First-principles data

Q: What does r²SCAN+U give for Cs2KPuBr5 (Cmc21)?
A: The unit cell volume is 1533 Å³ and the number of formula units Z is 4.

Task: estimate the rigid-ion Morse (force field) result for barium strontium zirconium oxide (BaSrZr₂O₆) (Amm2) (remark: doubtful).
Answer: volume of the conventional unit cell 291.4 Å³ and number of formula units Z 2

Q: What does BLYP give for ordered W₀.₅Mo₀.₅O₃ (P4mm)?
A: The cell volume is 118.7 Å³, the number of atoms in the cell is 8 and the volume per atom is 14.84 Å³.

Task: estimate the r²SCAN result for SiN (Pnnm).
Answer: volume of the conventional unit cell 99.76 Å³ and number of atoms in the cell 8